Computed values

1. intermetallic Sr2Ni4Mg3Zn3 (P2/m): AM05 volume of the unit cell 216.2 Å³, number of formula units Z 1
2. tetraarsenic pentasulfide (P21/m): HSE06+D3 volume of the unit cell (18 atoms) 426.2 Å³
3. Mo2Co3Si (P63/mmc): HSE12s volume of the unit cell 139.3 Å³, number of formula units Z 2, volume per atom 11.61 Å³
4. Pd6AuSb2 (C2/m): r2SCAN volume of the unit cell 300.8 Å³, number of formula units Z 2
5. Cs2InSbI6 (C2/m): r2SCAN volume of the unit cell 960.0 Å³, number of formula units Z 2
6. iridium palladium silicide IrPd3Si4 (Pm): PBE volume of the unit cell (Z = 1) 119.6 Å³
7. Sr2CP2Cl2 (C2/m): PBE volume of the unit cell (14 atoms) 386.8 Å³
8. L10 PdAg (P4/mmm): r2SCAN volume of the unit cell 31.98 Å³, number of atoms in the cell 2
9. magnesium nickel oxide MgNi4O8 (R-3m): r²SCAN+U volume of the unit cell (hexagonal axes, Z = 3) 404.8 Å³, volume per atom 10.38 Å³
10. SnSi2CGe2 (Imm2): PET-OMat-S (machine-learned potential) volume of the unit cell (Z = 2) 235.9 Å³
11. Ge3P4 (Fd-3m): MACE-MPA-0 (machine-learned potential) volume of the unit cell 1118 Å³, number of atoms in the cell 56
12. B2 lithium auride: PBEsol volume of the unit cell (Z = 1) 28.91 Å³
13. TlSr2PoO6 (P21/c): r2SCAN volume of the unit cell (Z = 2) 303.2 Å³
14. titanium vanadium sulfide TiVS2 (Pmma): r2SCAN volume of the unit cell (Z = 2) 126.1 Å³
15. barium silver gold phosphide Ba2AgAuP2 (P-6m2): PBEsol volume of the unit cell 149.5 Å³, number of formula units Z 1
16. scandium vanadium iodide ScVI6 (P-31m): PBE+D3(BJ) volume of the unit cell (Z = 1) 284.8 Å³